Simulation summary

Formula & Space group & System & Functional & Linear-response MFA antiferromagnetic transition temperature T_N [K] \\
\hline
Fe$_{4}$La$_{3}$NdO$_{12}$ & Pm & - & r²SCAN linear response, mean field & 893 \\
cubic MoF$_3$ & Pm$\bar{3}$m, cubic & - & r²SCAN linear response, mean field & 557 \\
Ba2VO4 & I4/mmm & transition: Néel & r²SCAN linear response, mean field & 207 \\
trigonal BaFeON & P3$_1$, trigonal & - & r²SCAN linear response, mean field & 2179 \\
CsMnP & P4/nmm & transition: Néel & r²SCAN linear response, mean field & 1106 \\